Simulation summary

| Formula | Space group | Method | Ideal solar cell efficiency for a 0.5 μm thick absorber with direct absorption only [%] |
|---|---|---|---|
| C28H18N6 | P-1 | r²SCAN+rVV10 shifted to the HSE06 gap | 16.4 |